LaRhIrAs$_2$ (lanthanum rhodium iridium arsenide) (P4/nmm) was studied in DFT-r2SCAN, where its number of 5d electrons per lanthanum atom in filled states equals 2.2, its band center ε_5d − E$_F$ of occupied La states equals -2.89 eV, its number of 4f electrons per lanthanum atom in filled states equals 0.2, its band center ε_4f − E$_F$ of occupied La states equals -2.02 eV, its number of 4d electrons per rhodium atom in filled states equals 8.3 and its band center ε_4d − E$_F$ of occupied Rh states equals -2.72 eV.
Cu$_3$Al(001) [Pmmn]/NdS(100) [Fm$\bar{3}$m] was studied in r2SCAN+rVV10, where its work of interfacial separation equals 1.94 J m⁻², its closest atomic contact across the interface equals 2.40 Å and its work function of Cu$_3$Al minus that of NdS equals 2.39 eV.
Cu3P4S3Br3 (Pnma) was studied in r2SCAN shifted to the HSE06 gap, where its computed absorption threshold measured from the band-gap energy equals 0.35 eV, its direct optical absorption onset E$_{onset}$ at 10 μm⁻¹ equals 3.60 eV, its optical absorption coefficient for vertical transitions at a wavelength of 589 nm equals 0.00 per μm and its limiting efficiency of a 0.5-micrometre-thick solar cell based on the direct absorption spectrum equals 4.2 %.
Within DFT-r2SCAN, Sc$_4$GeTe$_3$ (I4/mmm) is found to have an EFG V$_{zz}$ (Ge) of -6.80 ×10²¹ V/m², an asymmetry parameter η of the Ge EFG tensor of 0.00, a modulus of the germanium nuclear quadrupole coupling e²Qq/h of 32.2 MHz and a highest pure quadrupole resonance frequency of germanium of 5.37 MHz.
Within DFT-HSE06, Ta on Hf's site next to Zr on Hf's site in monoclinic HfO2 (P21/c) is found to have a binding energy (Fermi level at the host's own trapped hole's level, energy cost of separating the pair) of 0.01 eV, a binding energy (Fermi energy at mid-gap, energy cost of separating the pair) of 0.01 eV, a binding energy (Fermi energy at the conduction band edge, energy cost of separating the pair) of -0.07 eV and a binding energy (neutral pair from neutral constituents, energy cost of separating the pair) of 0.01 eV.
Mg on Ca's site in orthorhombic Ca2Si (Pnma) (site 4c at 0.15 0.25 0.58, in the growth that favours it most) was studied in r2SCAN with HSE06 band edges, where its formation energy at the VBM for charge state 0 equals 0.21 eV.
the La-Pd-In-Sn compound La$_2$Pd$_3$InSn$_4$ (P$\bar{4}$m2) was studied in DFT-r2SCAN, where its crystallographic density D$_x$ equals 8.34 g cm⁻³.
HgCuAgGeS$_4$ (I$\bar{4}$) was studied in DFT-r2SCAN, where its E$_{form}$ equals -0.33 eV atom⁻¹.